With PBEsol+DMFT, we obtain for the (10-11) face of Co4Cu in R-3m, #166 (4.2 Å film) an electronic heat capacity coefficient γ of 121.25 mJ/(mol K²).